crystal, space group, functional, result
KZnNiF₇, #74, r2SCAN meta-GGA, unit cell volume 550.4 Å³; number of atoms in the cell 40; volume per atom 13.76 Å³
ZrC (zirconium carbide), #194, DFT (PBE), unit cell volume (4 atoms) 52.12 Å³
chalcopyrite copper aluminum ditelluride, -, B3LYP, unit cell volume 464.5 Å³; number of formula units Z 4
ScRuGe, #189, SevenNet-0 (machine-learned potential), unit cell volume (9 atoms) 147.3 Å³; volume per atom 16.37 Å³
HfTa₂Si₆, #21, r2SCAN meta-GGA, unit cell volume 267.7 Å³; number of formula units Z 2; volume per atom 14.87 Å³
ordered Cs₀.₅Rb₁.₅S, #115, HSE06 hybrid DFT, unit cell volume 245.3 Å³; number of atoms in the cell 6; volume per atom 40.88 Å³
Cs₅Na₂₄, #217, r2SCAN meta-GGA, unit cell volume (58 atoms) 2789 Å³
LiMgZrN₂, #156, r2SCAN meta-GGA, unit cell volume (Z = 1) 54.35 Å³